Computed values

MgTi (P4/mmm)
functional: EAM (force field)
unit cell volume: 39.22 Å³
number of atoms in the cell: 2

Ta (Im-3m)
functional: RPBE
unit cell volume: 37.29 Å³
number of atoms in the cell: 2

La2RhGa (P21/m)
functional: DFT (r2SCAN)
unit cell volume: 209.3 Å³
number of formula units Z: 2

PtAu3Sn4 (P2/m)
functional: PET-OMAD-S (machine-learned potential)
volume of the conventional unit cell (Z = 1): 173.8 Å³

Mg3HgO4 (P3m1)
functional: PET-OMAD-S (machine-learned potential)
cell volume: 104.9 Å³
number of formula units Z: 1

CaF4Sr (Fd-3m)
functional: DFT (LDA)
cell volume: 1339 Å³
number of formula units Z: 16

Ca3O3S4Ta2 (P63)
functional: HSE12s
cell volume V (24 atoms): 447.3 Å³

Ti4WN5 (Immm)
functional: SevenNet-0 (machine-learned potential)
cell volume V (Z = 2): 194.3 Å³
volume per atom: 9.715 Å³

CuTiZr2 (P4/mmm)
functional: DFT (PBEsol)
unit cell volume: 72.48 Å³
number of formula units Z: 1

SSc3Se (P2/m)
functional: DFT (LDA)
unit cell volume (10 atoms): 193.8 Å³
volume per atom: 19.38 Å³

LuNaTe2 (P-6m2)
functional: DFT (r2SCAN)
volume of the conventional unit cell: 488.9 Å³
number of formula units Z: 4

As2W (C2/m)
functional: PET-MAD-S 1.6 (machine-learned potential)
unit cell volume: 205.7 Å³
number of formula units Z: 4
volume per atom: 17.14 Å³